Tl2Pb2NpO6 (C2/m) by r²SCAN -> average volume per atom 20.2 Å³/atom
Tl2AgBr3Cl (Amm2) by r2SCAN+rVV10 -> energy above the convex hull 72 meV atom⁻¹, cohesion energy 2.67 eV per atom, D_calc 5.74 g/cc, energy of formation including the spin-orbit interaction -0.671 eV per atom
cubic dicalcium germanide, interstitial calcium by r2SCAN with HSE06 band edges (remark: further charges may be stable) -> (+2/+1) double donor level above the valence band 0.93 eV, (+2/+1) double donor level below the conduction band 0.10 eV, (+1/0) donor level above the valence band 1.01 eV, (+1/0) donor level below the conduction band 0.02 eV
copper tungsten selenide (P-42m), p-type carriers by r2SCAN+SOC (remark: The undoped crystal's own electrons and holes change the coefficient by 10 μV/K or more up to 10¹⁸ per cm³ at 900 K, and the second set's often at heavier doping and lower temperature too. Those values hang on the gap, and on giving electrons and holes the same relaxation time. r2SCAN usually makes a gap too narrow. HSE06 gives these bands a gap of 1.59 eV) -> absolute Seebeck coefficient S(T = 600 K) at doping level N = 1e+18 cm⁻³ 694 μV K⁻¹, absolute Seebeck coefficient S(T = 600 K) at doping level N = 1e+19 cm⁻³ 496 μV K⁻¹, absolute Seebeck coefficient S(T = 600 K) at doping level N = 1e+20 cm⁻³ 301 μV K⁻¹, absolute Seebeck coefficient S(T = 600 K) at doping level N = 1e+21 cm⁻³ 128 μV K⁻¹